Simulation summary

Q: What does DFT (LDA) give for S2 Se2 Sn1 V1 in P2/m?
A: The total spin moment per formula unit is 0.35 μB.

Task: estimate the DFT-r2SCAN result for Ge1 Mn1 Ta1 in Pnma.
Answer: total moment μ$_{tot}$ 2.16 μB per formula unit

Task: estimate the DFT-PBEsol result for Nb1 Ru1 Ti2 in P4/mmm.
Answer: net magnetic moment 0.00 μB/formula unit

Task: estimate the N12 result for Al2 In3 Sb6 Ti1 in Pmm2 (remark: another spin order may be lower).
Answer: magnetic moment 0.93 μB/formula unit

Task: estimate the DFT-r2SCAN result for Ce1 Rh1 Si1 in P2$_{1}$3.
Answer: total magnetic moment 0.00 μB per formula unit

Q: What does optB88-vdW give for Fe1 Mn1 Ni1 Pt1 in Imm2?
A: The magnetic moment per formula unit is 0.00 μB.

Q: What does r2SCAN+rVV10 give for F1 Lu1 O3 Se1 in P2$_{1}$/m?
A: The net magnetic moment is 0.00 μB per formula unit.

Task: estimate the r2SCAN+rVV10 result for As2 Cs1 Te4 in P1.
Answer: magnetic moment 0.00 μB per formula unit

Q: What does DFT-r2SCAN give for Co2 In1 Ni3 in P2$_{1}$/m?
A: The total magnetic moment is 4.84 μB/formula unit.

Q: What does DFT-r2SCAN give for CrB$_{2}$ (chromium diboride) in R$\bar{3}$m (remark: the magnetic order is undecided)?
A: The total spin moment is 0.00 μB/formula unit.

Q: What does MVS give for Au1 Fe1 O6 Sr2 in R$\bar{3}$ (remark: not the ground state)?
A: The net magnetic moment is 4.43 μB per formula unit.

Q: What does PBE+U give for Mn1 O2 Zn1 in C2/m?
A: The magnetic moment is 0.00 μB per formula unit.

Task: estimate the DFT-r2SCAN result for B1 Nd1 Pd1 Pt2 in P4mm (remark: 4f moments left out).
Answer: net magnetic moment per f.u. 0.00 Bohr magnetons

Q: What does r2SCAN+rVV10 give for C1 Hf2 O2 in R$\bar{3}$m?
A: The total magnetic moment per formula unit is 0.00 μB.

Q: What does r2SCAN+rVV10 give for Cd1 S1 Te1 Zn1 in R3m?
A: The total spin moment is 0.00 μB per formula unit.

Task: estimate the DFT-r2SCAN result for Ir1 Li1 Mg1 O6 Sc1 in R3.
Answer: magnetic moment 0.00 μB per formula unit

Task: estimate the r2SCAN+D4 result for LiBiBr4 in C2/m.
Answer: magnetic moment 0.00 μB/formula unit

Task: estimate the DFT-r2SCAN result for Ti3ReNiCu3 in P4mm.
Answer: total magnetic moment 0.00 μB per formula unit

Q: What does DFT-PBE give for Br1 Cl2 Lu3 O3 in Pmmn?
A: The net magnetic moment per f.u. is 0.00 Bohr magnetons.

Q: What does r2SCAN+rVV10 give for α-dibismuth triselenide?
A: The magnetic moment is 0.00 μB/formula unit.

Task: estimate the r2SCAN+rVV10 result for CaBe(OH)4 in Cc.
Answer: net magnetic moment per f.u. 0.00 Bohr magnetons

Task: estimate the r2SCAN+rVV10 result for H3 K1 Li2 O3 in P2$_{1}$/m.
Answer: magnetic moment 0.00 μB/formula unit

Task: estimate the DFT-r2SCAN result for Al1 Ir2 Ti1 in I4/mmm.
Answer: net magnetic moment per f.u. 0.00 Bohr magnetons

Task: estimate the DFT-PBEsol result for Li1 N2 U1 in I4$_{1}$/amd (remark: other calculations of this phase find no net moment).
Answer: net magnetic moment 1.0 μB per formula unit